Zr4CSb2P (space group P-3m1, No. 164)
functional: r2SCAN
band centre from the Fermi level (filled shells, Sb 5p): -2.82 eV
electrons per atom (filled shells, P 3p): 3.7
band centre from the Fermi level (filled shells, P 3p): -4.11 eV

RbGdCuTe3 (space group Cmcm, No. 63)
functional: r2SCAN+rVV10
band centre from the Fermi level (filled shells, Cu 3d): -2.17 eV
electrons per atom (filled shells, Te 5s): 1.8
band centre from the Fermi level (filled shells, Te 5s): -10.32 eV
electrons per atom (filled shells, Te 5p): 4.7
band centre from the Fermi level (filled shells, Te 5p): -1.81 eV